Calculated properties

Formula	Space group	Method	Result
Pd2MgBa2	#12	r2SCAN	Ba 5d PDOS at EF (states/eV/Ba atom) 0.61; Pd 4d PDOS at EF (states/eV/Pd atom) 0.099
FeMn3Sc2	#63	r2SCAN	Sc 3d PDOS at EF (states/eV/Sc atom) 0.47; Mn 3d PDOS at EF (states/eV/Mn atom) 0.41; Fe 3d PDOS at EF (states/eV/Fe atom) 0.44
PaPd6In	P4/mmm	r2SCAN	Pa 6d PDOS at EF (states/eV/Pa atom) 0.10; Pa 5f PDOS at EF (states/eV/Pa atom) 0.35; Pd 4d PDOS at EF (states/eV/Pd atom) 0.041; In 5s PDOS at EF (states/eV/In atom) 0.023; In 5p PDOS at EF (states/eV/In atom) 0.27
Zn5CuZr6	#71	r2SCAN	Zr 4d PDOS at EF (states/eV/Zr atom) 0.85; Cu 3d PDOS at EF (states/eV/Cu atom) 0.22; Zn 3d PDOS at EF (states/eV/Zn atom) 0.009
AuPt3Ba6	#11	r2SCAN	Ba 5d PDOS at EF (states/eV/Ba atom) 0.64; Pt 5d PDOS at EF (states/eV/Pt atom) 0.054; Au 5d PDOS at EF (states/eV/Au atom) 0.029
CuRh4Hf3	#47	r2SCAN	Hf 5d PDOS at EF (states/eV/Hf atom) 0.26; Rh 4d PDOS at EF (states/eV/Rh atom) 0.21; Cu 3d PDOS at EF (states/eV/Cu atom) 0.044
VTiB4	#191	r2SCAN	Ti 3d PDOS at EF (states/eV/Ti atom) 0.53; V 3d PDOS at EF (states/eV/V atom) 1.05; B 2p PDOS at EF (states/eV/B atom) 0.064
AlPt6Cr	#123	r2SCAN	Cr 3d PDOS at EF (states/eV/Cr atom) 2.03; Pt 5d PDOS at EF (states/eV/Pt atom) 0.99; Al 3p PDOS at EF (states/eV/Al atom) 0.12
AlIn5La	#123	r2SCAN	La 5d PDOS at EF (states/eV/La atom) 0.50; La 4f PDOS at EF (states/eV/La atom) 0.19; In 5s PDOS at EF (states/eV/In atom) 0.10; In 5p PDOS at EF (states/eV/In atom) 0.32; Al 3p PDOS at EF (states/eV/Al atom) 0.13
NpPb2Rb3Se6	#12	r2SCAN+rVV10	Pb 6s PDOS at EF (states/eV/Pb atom) 0.25; Pb 6p PDOS at EF (states/eV/Pb atom) 0.020; Np 6d PDOS at EF (states/eV/Np atom) 0.091; Np 5f PDOS at EF (states/eV/Np atom) 0.61; Se 4p PDOS at EF (states/eV/Se atom) 0.39
Y3Cu9Zn2	Immm	r2SCAN	Y 4d PDOS at EF (states/eV/Y atom) 1.04; Cu 3d PDOS at EF (states/eV/Cu atom) 0.089; Zn 3d PDOS at EF (states/eV/Zn atom) 0.010
PtMn	#123	r2SCAN	Mn 3d PDOS at EF (states/eV/Mn atom) 0.040; Pt 5d PDOS at EF (states/eV/Pt atom) 0.031
Ga2Ba6O	#14	r2SCAN	Ba 5d PDOS at EF (states/eV/Ba atom) 0.47; Ga 4s PDOS at EF (states/eV/Ga atom) 0.019; Ga 4p PDOS at EF (states/eV/Ga atom) 1.66; O 2p PDOS at EF (states/eV/O atom) 0.029
Rh8NiLa3	#166	r2SCAN	La 5d PDOS at EF (states/eV/La atom) 0.32; La 4f PDOS at EF (states/eV/La atom) 0.055; Ni 3d PDOS at EF (states/eV/Ni atom) 0.99; Rh 4d PDOS at EF (states/eV/Rh atom) 0.96
Sn2AlGa2RhSc3	#38	r2SCAN	Sn 5p PDOS at EF (states/eV/Sn atom) 0.086
BiSr4P2	#122	r2SCAN+rVV10	Sr 4d PDOS at EF (states/eV/Sr atom) 0.31; Bi 6s PDOS at EF (states/eV/Bi atom) 0.007; Bi 6p PDOS at EF (states/eV/Bi atom) 1.97; P 3p PDOS at EF (states/eV/P atom) 1.18